Q: What does MACE-MPA-0 (machine-learned potential) give for ordered Ge1.25Si1.75C (space group Pm)?
A: The elastic Debye temperature is 465.9 K.

Q: What does PET-OMAD-S (machine-learned potential) give for In4Te3N (space group Pm-3m)?
A: The elastic Debye temperature is 205.1 K.

Task: estimate the PBEsol result for RhCu2 (space group C2/m).
Answer: elastic Debye temperature 350.1 K

Q: What does r2SCAN give for CaHgAs (space group C2/m)?
A: The elastic Debye temperature is 207.1 K.

Task: estimate the HSE06 result for Ba4SbBiO (space group I4mm).
Answer: elastic Debye temperature 185.2 K

Q: What does PBEsol give for TiPtCu2 (space group Cmcm)?
A: The elastic Debye temperature is 316.9 K.

Task: estimate the PBEsol result for InGa3Al3P7 (space group R3m).
Answer: elastic Debye temperature 433.1 K and hole mass (harmonic mean over directions) 0.347 m_e

Task: estimate the PET-OMat-S (machine-learned potential) result for Ta4Co3Ir3Al6 (space group C2).
Answer: elastic Debye temperature 309.4 K

Q: What does PET-OMat-S (machine-learned potential) give for CaMn2NAs (space group Cmcm) (remark: not the ground state)?
A: The elastic Debye temperature is 461.2 K.